Calculated properties

We ran hybrid DFT (HSE06) on Cd2HgSe2Te in P3m1 and found that its electron effective mass is 0.06 mₑ.

When CsAcS2 in R3m is calculated with DFT (r2SCAN), the electron effective mass is 0.61 mₑ.